First-principles data

HSE06 predicts that CHf<sub>2</sub>N<sub>4</sub> (space group P-3m1) has a theoretical band gap of 3.5 eV.
r2SCAN predicts that Bi<sub>6</sub>O<sub>16</sub>P<sub>2</sub>Ti (space group C2) has a r2SCAN gap without the coupling of 2.99 eV.
r2SCAN+U+rVV10 gives KCuMnCl6 (space group C2) a volume of 26 Å³/atom.
r2SCAN predicts that O<sub>6</sub>SY<sub>2</sub> (space group C2/c) has a theoretical band gap of 5.9 eV.
r2SCAN+rVV10 gives C<sub>10</sub>H<sub>16</sub>CaCuO<sub>10</sub> (space group P-1) an electrons per atom (filled shells, O 2p) of 4.8 and a band centre from the valence band top (filled shells, O 2p) of -3.83 eV.
r2SCAN gives CaO<sub>6</sub>Se<sub>2</sub> (space group P2<sub>1</sub>/c) a hole mass (at 16° from the normal to the bc plane) of 2.2 m_e, a hole mass (along b) of 3.8 m_e and a hole mass (at 16° from c) of 7.8 m_e.
r2SCAN+U predicts that BaMnO<sub>8</sub>Se<sub>2</sub> (space group R-3) has a mean Bader charge (Ba) of 1.70 e, a mean Bader charge (Mn) of 1.64 e, a mean Bader charge (Se) of 2.94 e and a mean Bader charge (O) of -1.15 e.
PET-OMat-S (machine-learned potential) gives NiO<sub>4</sub>V (space group C2/c) (remark: without LO-TO splitting) a highest zone-center phonon of 844 cm-1.
r2SCAN gives Hf3SiC2 (space group P63/mmc) a shear modulus of 137 GPa and a Young's modulus of 332 GPa.
r2SCAN+SOC predicts that mobile holes (h⁺) in CdTe (space group P6<sub>4</sub>22) (remark: The undoped crystal's own electrons and holes change the coefficient by 10 μV/K or more up to 10¹⁹ per cm³ at 900 K, and the second set's often at heavier doping and lower temperature too. Those values hang on the gap, and on giving electrons and holes the same relaxation time. r2SCAN usually makes a gap too narrow. HSE06 gives these bands a gap of 0.81 eV) has a Seebeck coefficient at 600 K (doping 1e+18 per cm³) of 552 μV/K, a Seebeck coefficient at 600 K (doping 1e+19 per cm³) of 363 μV/K, a Seebeck coefficient at 600 K (doping 1e+20 per cm³) of 173 μV/K and a Seebeck coefficient at 600 K (doping 1e+21 per cm³) of 44 μV/K.
r2SCAN+rVV10 with HSE06 band edges gives V<sub>S</sub> in GeInLaS<sub>4</sub> (space group P2<sub>1</sub>) (site 2a at 0.41 0.52 0.64, in the growth that favours it most) (remark: further charges may be stable) a formation energy with Fermi level at valence band top (charge +1) of 0.78 eV and a formation energy with Fermi level at valence band top (charge 0) of 1.06 eV.
r2SCAN with HSE06's shift predicts that amorphous Ti64Ta31Si5 oxide (remark: a learned potential made the glass) has a theoretical Tauc gap of 4.19 eV and a refractive index at 633 nm of 2.240.
PBEsol+SOC predicts that Ca<sub>3</sub>Ge<sub>4</sub>Ir<sub>4</sub> (space group I-43m) has a superconducting temperature at other mu star (0.10) of 4.3 K and a superconducting temperature at other mu star (0.16) of 2.1 K.
r2SCAN+rVV10 predicts that AlBiCl<sub>4</sub>Se (space group I-4) has a distance to the next valence band of 0.00 eV.
HSE06 gives LaRhSi (space group P4/nmm) (remark: doubtful: it relaxed to a cell whose proportions differ from the given one's by over 8%) a lowest optical phonon at the zone centre (negative if imaginary) of 105.1 cm⁻¹.
r2SCAN gives HfSSi (space group P4/nmm) a unscreened plasma energy of free electrons of 2.82 eV, a least unscreened plasma energy over polarisations of 1.24 eV, a lowest plasmon of 20.94 eV, a sunlight absorbed by an opaque piece of 54 %, a daylight through a 10 nm film of 34 % and a width of hyperbolic range of 0.35 eV.
r2SCAN with HSE06 band edges predicts that V<sub>O</sub> in Bi<sub>2</sub>CaHfO<sub>6</sub> (space group R3) (site 9b at 0.03 0.75 0.61) (remark: further charges may be stable) has an emission width at 300 K (hole capture at charge 0) of 0.53 eV.
r2SCAN gives Ti4Mn4N (space group R-3m) a density of 5.81 g/cm³, a cohesive energy of 4.59 eV/atom and a states at Fermi level of 0.71 per eV per atom.
r2SCAN with HSE06 band edges gives Mg<sub>Ga</sub> in CaGa<sub>3</sub>LaS<sub>7</sub> (space group P2<sub>1</sub>) (site 2a at 0.51 0.15 0.76) a zero phonon line (electron capture at charge 0) of 2.46 eV, a relaxation energy (electron capture at charge 0) of 0.75 eV, a mean phonon energy (electron capture at charge 0) of 26 meV, a lower bound on the Huang Rhys factor (electron capture at charge 0) of 29.3, a classical barrier to nonradiative capture (electron capture at charge 0) of 0.98 eV and an emission peak if radiative (electron capture at charge 0) of 1.71 eV.
r2SCAN gives Ge<sub>6</sub>TaTi<sub>2</sub> (space group C222) a unscreened plasma energy of free electrons of 4.29 eV, a least unscreened plasma energy over polarisations of 4.08 eV, a lowest plasmon of 18.88 eV, a sunlight absorbed by an opaque piece of 43 %, a daylight through a 10 nm film of 15 % and a width of hyperbolic range of 0.00 eV.
r2SCAN predicts that Mg on Hf's site next to Si on Hf's site in HfO2 (space group Pca21) (remark: the host may rearrange around Mg_Hf–Si_Hf(0); the host may rearrange around Mg_Hf(0)) has a binding energy (positive if they attract) (Mg_Hf(0) + Si_Hf(0) → Mg_Hf–Si_Hf(0)) of 1.61 eV.
r2SCAN+rVV10 gives Sb-121 Moessbauer spectrometry of Ba<sub>2</sub>Sb (space group Cmcm) an isomer shift against InSb (Sb) of 0.95 mm/s.
r2SCAN predicts that GaHfV (space group Imma) has an electrons per atom (filled shells, Hf 5d) of 3.0, a band centre from the Fermi level (filled shells, Hf 5d) of -1.85 eV, an electrons per atom (filled shells, V 3d) of 3.9, a band centre from the Fermi level (filled shells, V 3d) of -1.49 eV, an electrons per atom (filled shells, Ga 4s) of 1.1 and a band centre from the Fermi level (filled shells, Ga 4s) of -7.13 eV.
r2SCAN+D3(BJ) gives Bi<sub>2</sub>S<sub>2</sub>Te (space group C2/m) (+1.5% uniaxial strain along [100]) a volume of 29 Å³/atom.